Calculated properties

| formula | space group | theory | remark | result |
|---|---|---|---|---|
| MgCuZn2Se4 | I-42m | r²SCAN | - | unit cell volume 368.0 Å³; number of atoms in the cell 16; volume per atom 23.00 Å³ |
| YCuS2 | C2/m | r²SCAN | - | unit-cell volume 328.3 Å³; number of atoms in the cell 16 |
| Au2MoCO6 | P-1 | r2SCAN+rVV10 | - | unit cell volume 2213 Å³; number of formula units Z 16 |
| BaNiF6 | R-3m | HSE06 | - | conventional cell volume (hexagonal axes, 24 atoms) 328.9 Å³ |
| Rb2Na9LiO6 | P-4m2 | r²SCAN | - | cell volume V (18 atoms) 265.0 Å³ |
| Mn4PdPtNi4 | P4/m | HSE06 | doubtful: it relaxed to a cell whose proportions differ from the given one's by over 8% | unit cell volume (Z = 1) 136.4 Å³ |
| Ta6Ru6AsTe23 | Cm | r²SCAN | - | unit cell volume 2003 Å³; number of formula units Z 2; volume per atom 27.82 Å³ |
| Sr4V2O4(Se2O5)(SeO3)4 | Fdd2 | r²SCAN | - | unit-cell volume 3971 Å³; number of formula units Z 8; volume per atom 15.04 Å³ |
| CsZn2SbBr8 | R-3 | r2SCAN+rVV10 | - | unit cell volume (hexagonal axes) 1141 Å³; number of formula units Z 3; volume per atom 31.69 Å³ |
| Sr5V4O15 | P-3m1 | PET-OMAD-S (machine-learned potential) | - | volume of the unit cell 277.9 Å³; number of formula units Z 1 |
| SnSiO4 | F-43m | r²SCAN | - | unit cell volume 532.9 Å³; number of atoms in the cell 24 |
| SbAsTe3 | P21/m | r2SCAN+rVV10 | - | volume of the conventional unit cell 306.2 Å³; number of formula units Z 2 |
| Lu4FeMg3 | P4/mmm | PET-OMat-S (machine-learned potential) | - | volume of the unit cell (Z = 1) 191.5 Å³; volume per atom 23.94 Å³ |
| RuIrNiAl3 | P4mm | r²SCAN | - | unit cell volume (Z = 1) 77.00 Å³; volume per atom 12.83 Å³ |
| hexagonal Na3Sb | - | LDA | - | unit cell volume 217.6 Å³; number of atoms in the cell 8 |
| Na6AgO2Cl | P4/mmm | PBEsol | - | unit cell volume 186.7 Å³; number of formula units Z 1 |
| MgAl2ZrO6 | R32 | rigid-ion Morse (force field) | - | cell volume (hexagonal axes, 30 atoms) 285.6 Å³ |
| Ta2NbN | P4/nmm | r²SCAN | - | cell volume (Z = 2) 115.3 Å³ |
| VAgAl2 | P4/mmm | PBEsol | - | unit-cell volume 59.74 Å³; number of formula units Z 1 |
| CuZn2TeO6 | Ibca | r2SCAN+U | - | volume of the unit cell 884.0 Å³; number of formula units Z 8 |
| Al4P2AsSb | I-4 | PET-OMat-S (machine-learned potential) | - | volume of the conventional unit cell 377.0 Å³; number of atoms in the cell 16 |
| AuIn | P4/mmm | PBE+D3(BJ) | - | unit cell volume 40.72 Å³; number of formula units Z 1 |
| Ta2VGe6 | C222 | HSE06 | - | conventional cell volume 277.5 Å³; number of formula units Z 2 |
| Ta3Ir | Pm-3n | LDA | - | cell volume V (8 atoms) 130.8 Å³ |
| ReNi5 | Cmmm | r²SCAN | - | cell volume V 133.1 Å³; number of atoms in the cell 12 |
| RbCoO2 | P4/nmm | r2SCAN+rVV10 | - | cell volume (Z = 2) 120.3 Å³ |
| SrAuAl | P6_3/mmc | r²SCAN | - | cell volume V 156.3 Å³; number of formula units Z 2 |
| MgZn3S3Se | Pm | PET-MAD-S 1.6 (machine-learned potential) | - | unit cell volume (8 atoms) 169.1 Å³ |
| LaLuO3 | Pnma | MACE-MPA-0 (machine-learned potential) | - | unit cell volume (Z = 4) 292.5 Å³ |
| Sr2AgSb | R-3m | PBEsol | - | unit cell volume (hexagonal axes) 357.6 Å³; number of atoms in the cell 12 |
| Cs3W2Co4As6 | I4/mmm | r²SCAN | - | cell volume V (Z = 2) 680.1 Å³ |
| Cs3SbAsI9 | P3m1 | PET-OMat-S (machine-learned potential) | - | unit cell volume 670.4 Å³; number of atoms in the cell 14; volume per atom 47.89 Å³ |